crystal; symmetry; method; result
Ba2BiInO6; Fm-3m; DFT-r2SCAN; "nearest neighbours (Bi–O) 2.09 Å; nearest neighbours (In–O) 2.14 Å; nearest neighbours (Ba–O) 2.99 Å"
monoclinic Rh2Y2Si; C2/c, monoclinic; DFT-r2SCAN; "nearest neighbours (Rh–Si) 2.44 Å; nearest neighbours (Y–Rh) 2.87 Å"